First-principles data

Cu3Sr2O5 (Cmmm) | DFT (r2SCAN) | S_vib(50 K) 14 J/(mol K) | S_vib(100 K) 60 J/(mol K) | S_vib(200 K) 158 J/(mol K) | S_vib(298 K) 236 J/(mol K) | S_vib(600 K) 394 J/(mol K) | S_vib(1000 K) 518 J/(mol K)
HfVS3Te (P3m1) | PBEsol+DMFT | coefficient of the T-linear term in the electronic heat capacity 35.862 mJ/(mol K²)
Co2RhSc3 (I4/mmm), at 3 GPa | PBEsol+DMFT | coefficient of the T-linear term in the electronic heat capacity 9.078 mJ/(mol K²)
Ni17S18 (R-3m) | DFT (r2SCAN) | E_hull 22 meV per atom | atomization energy per atom 4.24 eV/atom | N(E_F) 0.35 per eV per atom | Sommerfeld parameter γ from the bare DOS at E_F 28.7 mJ/(mol K²) | D_calc 5.27 g/cm^3
B14Co13Fe63Hf10 glass | DFT (r2SCAN) (remark: a learned potential made the glass) | S_vib(300 K) 3.36 k_B per atom | zero-point energy 42.7 meV per atom
Bi4Ba3O12 (Im-3m) | r2SCAN, harmonic, at constant volume | isochoric heat capacity at 298 K from r2SCAN harmonic lattice dynamics 414 J/(mol K)
AuCaAs (P63/mmc) | DFT (r2SCAN) | E_hull 0.0 meV per atom | atomization energy per atom 3.78 eV/atom | N(E_F) 0.03 per eV per atom | Sommerfeld parameter γ from the bare DOS at E_F 0.21 mJ/(mol K²) | D_calc 7.72 g/cm^3 | formation energy per atom including spin-orbit coupling -1.001 eV/atom
Ba4CuAu (P21/c) | DFT (r2SCAN) | E_hull 52 meV per atom | atomization energy per atom 2.83 eV/atom | N(E_F) 0.89 per eV per atom | Sommerfeld parameter γ from the bare DOS at E_F 12.66 mJ/(mol K²) | D_calc 4.61 g/cm^3 | formation energy per atom including spin-orbit coupling -0.251 eV/atom